Computed values

Crystal; Symmetry; System; Method; Maximum S²σ/τ at 600 K for abs(S) ≥ 100 μV/K [×10¹⁰ W/(m K² s)]; Maximum S²σ/τ at 900 K for abs(S) ≥ 100 μV/K [×10¹⁰ W/(m K² s)]
Ag2Al2Te3S; C2; free carriers (electrons); HSE06+SOC; 4.6; 9.9